Simulation summary

r2SCAN gives orthorhombic YFe₆In₆ (space group Immm) a mean Bader basin volume (Y) of 15.9 Å³, a mean Bader basin volume (Fe) of 14.5 Å³ and a mean Bader basin volume (In) of 20.9 Å³.

r2SCAN gives tetragonal Zr₂AuIn (space group I4/mmm) a mean Bader basin volume (Zr) of 16.6 Å³, a mean Bader basin volume (Au) of 26.5 Å³ and a mean Bader basin volume (In) of 22.9 Å³.